First-principles data

formula & symmetry & theory & cell volume V [Å³] & number of formula units Z \\
\hline
Ge$_{2}$ZrTiO$_{6}$ & P4mm, no. 99 & MACE-MPA-0 (machine-learned potential) & 135.8 & 1 \\